Calculated properties

formula	space group	system	functional	calculated band gap [eV]	measured
HfWB4	Immm	-	PBEsol	0.00	-
L12 Ag3Au	-	-	SCAN	0.00	-
CaBe2As2	P-3m1	-	HSE06@PBE	1.34	-
LiTlO	R-3m	-	rev-vdW-DF2	1.39	-
BeZn2Se3	Immm	-	PBEsol	0.00	-
(110) TaNbRu2 surface	P4/mmm	8.5 Å film	PBEsol	0.00	-
ZB gallium monoarsenide	-	-3% biaxial strain in the (111) plane	r2SCANh	1.62	unstrained GaAs (sphalerite, F-43m): band gap = 1.43 eV (at Γ)
ZrBeZn	P6_3mc	-	r2SCAN	0.00	-
KCrVO6	P-1	-	HSE06	3.25	-
sphene (calcium titanosilicate)	C2/c	-	GW (G0W0 from r2SCAN)	5.35	-
AlInP2	P-4m2	-	LDA	1.53	Al0.5In0.5P (alloy, F-43m): smallest direct gap = 2.61 eV (film, 6e+17 carriers per cm³, p-type cladding layer in laser structure, photoreflectance)
ZrNbF6	Fm-3m	-	PBE	0.00	-